Computed values

Task: estimate the r²SCAN+rVV10 result for the GaAs(111)B [F-43m]/Bi2Se3(0001) [R-3m] interface.
Answer: work of separation 0.22 J/m², shortest distance across 2.55 Å and interface dipole 0.34 eV

Q: What does r²SCAN give for KGdHfO4 [Pnma]?
A: The bulk modulus is 107 GPa.

Task: estimate the r²SCAN result for Sc2Mg6Zr [P6/mmm].
Answer: nearest neighbours (Mg–Mg) 2.90 Å, nearest neighbours (Sc–Sc) 3.14 Å and nearest neighbours (Zr–Zr) 3.14 Å

Task: estimate the r²SCAN result for Y2Ir3Ge5 [Ibam].
Answer: field gradient Vzz (Y) -2.73 ×10²¹ V/m² and field gradient's asymmetry (Y) 0.96